Calculated properties

compound & symmetry & method & states at the Fermi level [per eV per atom] \\
\hline
CaYPd$_2$P$_2$ & P-3m1, #164 & DFT-r2SCAN & 0.20 \\